{"formula": "Zr3Ru2Pd", "sg": "P4/mmm", "xc": "r²SCAN", "product of resistivity and electron mean free path along the least favourable axis [×10⁻¹⁶ Ω m²]": 12.0}
{"formula": "ZnPd₄Mg₂La", "sg": "No. 166", "xc": "r²SCAN", "product of resistivity and electron mean free path along the least favourable axis [×10⁻¹⁶ Ω m²]": 13.7}
{"formula": "KTl3(CO3)4", "sg": "R32", "xc": "r²SCAN", "product of resistivity and electron mean free path along the least favourable axis [×10⁻¹⁶ Ω m²]": 56.8}
{"formula": "IrRuLaSi₂", "sg": "No. 119", "xc": "r²SCAN", "product of resistivity and electron mean free path along the least favourable axis [×10⁻¹⁶ Ω m²]": 23.5}
{"formula": "GaPtMg₂La", "sg": "No. 107", "xc": "r²SCAN", "product of resistivity and electron mean free path along the least favourable axis [×10⁻¹⁶ Ω m²]": 17.1}
{"formula": "Ga₄Pt₃PdSr₂", "sg": "No. 115", "xc": "r²SCAN", "product of resistivity and electron mean free path along the least favourable axis [×10⁻¹⁶ Ω m²]": 35.2}
{"formula": "Ga₄CuNiMg₂", "sg": "No. 38", "xc": "r²SCAN", "product of resistivity and electron mean free path along the least favourable axis [×10⁻¹⁶ Ω m²]": 20.1}
{"formula": "BaAu4Si2", "sg": "Cmmm", "xc": "r²SCAN", "product of resistivity and electron mean free path along the least favourable axis [×10⁻¹⁶ Ω m²]": 15.5}